At the GGA-PBEsol level, Zr₃InN in Pm-3m, cubic shows a formation enthalpy of -0.99 eV atom⁻¹. According to MS-PBEl, LaAg3Al2 in P6/mmm has a formation enthalpy of -0.36 eV atom⁻¹.